Q: What does r2SCAN meta-GGA give for Ta8MoGa2Sn (Cccm)?
A: The conventional cell volume (Z = 4) is 835.7 Å³ and the volume per atom is 17.41 Å³.

Q: What does r2SCAN+D3(BJ)-ATM give for CaCuF6 (R-3)?
A: The conventional cell volume (hexagonal axes, Z = 3) is 304.1 Å³.

Q: What does MACE-MPA-0 (machine-learned potential) give for ZrTiO4 (I-4m2)?
A: The conventional cell volume is 161.0 Å³ and the number of atoms in the cell is 12.

Q: What does DFT-LDA give for SiGe (I-4m2)?
A: The conventional cell volume is 65.19 Å³ and the number of atoms in the cell is 4.

Q: What does r2SCAN+rVV10 give for C28H20Cl2F10P2Pt (P-1)?
A: The conventional cell volume (63 atoms) is 682.9 Å³.

Task: estimate the HSE06 hybrid DFT result for SrCu3Ag2 (Imm2).
Answer: conventional cell volume (12 atoms) 225.8 Å³

Q: What does DFT (PBE) give for ZnHg3Te4 (Cm)?
A: The conventional cell volume is 563.9 Å³ and the number of atoms in the cell is 16.

Task: estimate the DFT-LDA result for Ti2CN (R-3m).
Answer: conventional cell volume (hexagonal axes) 112.6 Å³ and number of formula units Z 3

Task: estimate the r2SCAN+SOC result for MoAl (Cmcm).
Answer: conventional cell volume 120.9 Å³ and number of formula units Z 4

Task: estimate the DFT (PBEsol) result for TiTa3Nb4 (P4/mmm).
Answer: conventional cell volume (8 atoms) 139.6 Å³ and volume per atom 17.45 Å³

Q: What does r2SCAN meta-GGA give for MgZnNbO2F3 (Pmn21)?
A: The conventional cell volume (16 atoms) is 178.4 Å³.

Task: estimate the PET-MAD-S 1.6 (machine-learned potential) result for Li4Au3Cu3Ge2 (Cm).
Answer: conventional cell volume 387.2 Å³ and number of atoms in the cell 24

Task: estimate the AM05 result for Zr (Fm-3m).
Answer: conventional cell volume 89.72 Å³ and number of atoms in the cell 4

Q: What does r2SCAN meta-GGA give for HfGeO4 (Cmmm)?
A: The conventional cell volume (12 atoms) is 130.8 Å³.

Task: estimate the r2SCAN+SOC result for Al2O3 (P63/mmc).
Answer: conventional cell volume (Z = 2) 90.29 Å³ and volume per atom 9.029 Å³

Q: What does B1WC give for BeHF (I212121)?
A: The conventional cell volume (Z = 4) is 127.5 Å³ and the volume per atom is 10.63 Å³.

Task: estimate the HSE06 hybrid DFT result for Ca8Sn15GeO40 (Cm).
Answer: conventional cell volume 1797 Å³ and number of formula units Z 2

Task: estimate the MACE-MPA-0 (machine-learned potential) result for Nb4AsP3 (Cm).
Answer: conventional cell volume 255.9 Å³, number of formula units Z 2 and volume per atom 15.99 Å³

Task: estimate the MACE-MPA-0 (machine-learned potential) result for NbCu2 (P6/mmm).
Answer: conventional cell volume 41.96 Å³ and number of atoms in the cell 3

Task: estimate the MACE-MPA-0 (machine-learned potential) result for 2H-BaNiO3.
Answer: conventional cell volume (Z = 2) 136.7 Å³ and volume per atom 13.67 Å³

Q: What does r2SCAN meta-GGA give for SrSc2S4 (I422)?
A: The conventional cell volume (14 atoms) is 367.6 Å³.

Q: What does HSE06 hybrid DFT give for NaSbSe2 (R-3m)?
A: The conventional cell volume (hexagonal axes) is 309.9 Å³ and the number of atoms in the cell is 12.

Q: What does PET-OMAD-S (machine-learned potential) give for SnGeSb4Se8 (Cm)?
A: The conventional cell volume is 753.2 Å³, the number of formula units Z is 2 and the volume per atom is 26.90 Å³.

Task: estimate the r2SCAN meta-GGA result for GaAlPSb (Pmm2).
Answer: conventional cell volume 97.99 Å³ and number of formula units Z 1